Calculated properties

At the hybrid DFT (HSE06) level, Ni-doped TiC(111)/4H-SiC(0001) interface (Ni on Ti site) (3.05×10¹⁴ cm⁻²) (remark: a lone dopant may differ; an idealized interface; the same calculation in r2SCAN failed its lab check on Si and Ge) shows an interfacial segregation energy relative to bulk TiC of -2.09 eV and a change in n-type Schottky barrier height (doped − undoped) of -0.22 eV. According to DFT (r2SCAN), Ga in place of Si at the interface of ZrSi(001) on Si(111) (0.49×10¹⁴ per cm²) (remark: the contact is strongly strained; an idealized interface; this method failed its lab check) has a segregation energy relative to bulk silicon of -0.83 eV and an interfacial segregation energy relative to bulk ZrSi of -0.73 eV. According to DFT (r2SCAN), Hf in place of Ni at the interface of NiSi0.5Ge0.5(10-1) on Si0.5Ge0.5(111) (0.94×10¹⁴ per cm²) (remark: another sort of site lies lower; an idealized interface; this method failed its lab check) has an interfacial segregation energy relative to bulk NiSi0.5Ge0.5 of -1.82 eV and a change in n-type Schottky barrier height (doped − undoped) of 0.09 eV. According to DFT (r2SCAN), Al_Ga or Al_In at the In0.25Ga0.75N/GaN(0001) interface (0.71×10¹⁴ cm⁻²) has an interfacial segregation energy relative to bulk GaN of -0.07 eV, an interfacial segregation energy relative to bulk In0.25Ga0.75N of 0.01 eV and a band offset shift (In0.25Ga0.75N − GaN) of 0.01 eV.